Task: estimate the r2SCAN result for Mg2Ge3O8 (C2/m, #12).
Answer: mean interatomic distance between germanium and its 6 nearest neighbouring atoms 1.903 Å